Q: What does GGA-PBE give for Pb5S4Te (space group C2/m)?
A: The unit cell volume is 570.7 Å³, the number of atoms in the cell is 20 and the volume per atom is 28.53 Å³.